At the PBEsol level, CaRuCoAs2 (I-4m2) shows a unit cell volume of 169.0 Å³ and a number of atoms in the cell of 10.
At the PBEsol level, monoclinic ordered Ge0.75Sn0.125Si0.125 (Pm) shows a volume of the unit cell (8 atoms) of 190.8 Å³.
At the r2SCAN level, MnAu6Zn (C2/m) shows a conventional cell volume of 2688 Å³, a number of formula units Z of 20 and a volume per atom of 16.80 Å³.
At the r2SCAN level, Ca3MoO6 (R-3) shows a cell volume V (hexagonal axes) of 826.2 Å³, a number of atoms in the cell of 60 and a volume per atom of 13.77 Å³.
At the PBEsol level, Al3BN2Sb2 (Cm) shows a volume of the unit cell of 254.0 Å³, a number of formula units Z of 2 and a volume per atom of 15.88 Å³.
According to SevenNet-0 (machine-learned potential), PdPt3 (Pm-3m) has a cell volume (Z = 1) of 62.55 Å³.
According to LDA, trigonal CN2Ta6 (P312) has a unit-cell volume of 117.6 Å³ and a number of formula units Z of 1.
At the Stillinger-Weber (force field) level, monoclinic Hg3Te4Zn (Cm) shows a unit cell volume of 516.6 Å³ and a number of formula units Z of 2.
At the r2SCAN+D4+SOC level, tetragonal Al2As2InSb (I-4m2) shows a conventional cell volume of 318.1 Å³ and a number of formula units Z of 2.
At the r2SCAN level, ScAuGe (Pnma) shows a conventional cell volume (Z = 4) of 218.2 Å³.
According to PBE+D3(BJ), trigonal MoO8TeZr (P3m1) has a unit cell volume of 183.8 Å³, a number of formula units Z of 1 and a volume per atom of 16.70 Å³.
At the r2SCAN level, rhombohedral Au2In4Pd (R-3m) shows a conventional cell volume (hexagonal axes, 21 atoms) of 468.9 Å³.
At the r2SCAN level, tetragonal F5GaSc2Se2 (I-4m2) shows a cell volume V of 390.4 Å³ and a number of atoms in the cell of 20.
According to r2SCAN+rVV10, Sr2TiTaO6 (Fm-3m) has a unit cell volume of 498.4 Å³ and a number of atoms in the cell of 40.
At the AM05 level, monoclinic AuBaCaClO2 (P2/m) shows a unit cell volume (12 atoms) of 266.8 Å³ and a volume per atom of 22.24 Å³.
At the r2SCAN level, Ga4AlInN4SbP (Cm) shows a unit-cell volume (24 atoms) of 364.8 Å³.
According to PBEsol, tetragonal Al3Ir4Ti (P4/mmm) has a unit cell volume (8 atoms) of 110.4 Å³.
According to PBEsol, orthorhombic Cd2HgS3 (Cmc2_1) has a cell volume V (24 atoms) of 601.0 Å³.
At the r2SCAN level, cubic LaNi (Fm-3m) shows a unit cell volume of 193.5 Å³, a number of formula units Z of 4 and a volume per atom of 24.19 Å³.
According to MACE-MPA-0 (machine-learned potential), Ti4IrNi3Si4 (Pm) has a volume of the conventional unit cell of 163.5 Å³ and a number of formula units Z of 1.
At the r2SCAN level, orthorhombic NbO3Sr (Imma) shows a unit cell volume (Z = 4) of 262.0 Å³.
At the HSE06 level, Ag2HgI4 (I-42m) shows a unit cell volume of 559.2 Å³ and a number of formula units Z of 2.
According to r2SCAN, PaTcH5 (Immm) has a volume of the unit cell (Z = 2) of 117.7 Å³.
At the PBEsol level, AlB2-type BaGa2 (P6/mmm) shows a cell volume (Z = 1) of 84.00 Å³ and a volume per atom of 28.00 Å³.
According to SevenNet-0 (machine-learned potential), tetragonal magnesium titanium trioxide (MgTiO3) (P4mm) has a conventional cell volume of 64.92 Å³ and a number of atoms in the cell of 5.
At the MACE-MPA-0 (machine-learned potential) level, CdBiAsO5 (P-1) shows a unit cell volume (16 atoms) of 247.0 Å³ and a volume per atom of 15.44 Å³.
According to r2SCAN+D3(BJ), triclinic C5H8BrIN2OSe (P-1) has a cell volume of 504.4 Å³ and a number of formula units Z of 2.
According to PBEsol, hexagonal CCu4SSr (P-6m2) has a unit cell volume of 117.1 Å³ and a number of atoms in the cell of 7.
According to r2SCAN, Gd2In5 (Cmmm) has a volume of the conventional unit cell of 705.6 Å³ and a number of atoms in the cell of 28.
According to PBEsol, orthorhombic GaLaSe2 (Cmcm) has a unit-cell volume (Z = 4) of 427.9 Å³.
According to LDA, orthorhombic AlGa2N3 (Imm2) has a cell volume (12 atoms) of 130.3 Å³.
According to GFN1-xTB (tight binding), monoclinic ordered W0.5Mo0.5S2 (Pm) has a unit-cell volume of 103.1 Å³ and a number of atoms in the cell of 6.